First-principles data

## PbNd3N in No. 221
LDA+U results
remark: other calculations of this phase find no net moment
magnetic moment: 9.56 μB per formula unit

## Zn7HgMg24O32 in No. 111
HSEsol results
magnetic moment: 0.00 μB per formula unit

## PdPtAu in Cmcm
r²SCAN results
magnetic moment: 0.00 μB per formula unit

## Ba3Lu2O6 in Cmce
r²SCAN results
magnetic moment: 0.00 μB per formula unit

## Os3IrAlSi3 in R-3m
r²SCAN results
magnetic moment: 0.00 μB per formula unit

## KBiMnO4 in Pna21
PBE+U results
remark: another spin order may be lower
magnetic moment: 3.00 μB per formula unit

## OsCs2Cl2Br4 in No. 139
v2-sregTM results
remark: another spin order may be lower
magnetic moment: 2.00 μB per formula unit

## VTiO4 in No. 44
PBEsol+SOC results
magnetic moment: 0.96 μB per formula unit

## Fe5Mn in No. 38
r²SCAN results
magnetic moment: 17.73 μB per formula unit

## CaB4S7 in No. 31
r²SCAN results
magnetic moment: 0.00 μB per formula unit

## PdMnSr2O6 in No. 148
r2SCAN+U results
magnetic moment: 3.0 μB per formula unit

## In2AgLa3Te8 in No. 122
r²SCAN results
magnetic moment: 0.00 μB per formula unit

## Mg4Cu in C2/m
OFR2 results
magnetic moment: 0.00 μB per formula unit

## Y4As2O in No. 139
r2SCAN+rVV10 results
magnetic moment: 0.00 μB per formula unit

## Ni18Ta8Zr in No. 139
r²SCAN results
magnetic moment: 0.00 μB per formula unit

## Hf3Ti2TaN6 in Cm
r²SCAN results
magnetic moment: 0.00 μB per formula unit

## cesium hafnium chloride in No. 164
r²SCAN results
magnetic moment: 0.00 μB per formula unit

## SnPdEu in No. 62
r²SCAN results
magnetic moment: 0.00 μB per formula unit

## Al2FeMn in No. 225
LDA results
magnetic moment: 2.57 μB per formula unit

## hexagonal tricobalt nitride
HISS results
remark: doubtful: the cell isn't fully relaxed; other calculations of this phase find no net moment
magnetic moment: 6.27 μB per formula unit

## Pt12Ni6Ti13N6 in No. 221
r²SCAN results
magnetic moment: 1.52 μB per formula unit

## RePt2SnS8 in No. 8
r2SCAN+rVV10 results
remark: another spin order may be lower
magnetic moment: 2.60 μB per formula unit

## MgZnAl2As2Te2 in P-421m
r²SCAN results
magnetic moment: 0.00 μB per formula unit

## indium monosulfide in No. 61
r2SCAN+rVV10 results
magnetic moment: 0.00 μB per formula unit